compound & space group & case & method & Sommerfeld parameter γ [mJ/(mol K²)] \\
\hline
hexagonal Fe3GaSi2 & P6/mmm & -1.6% biaxial strain in the (0001) plane & PBEsol+DMFT & 100.14 \\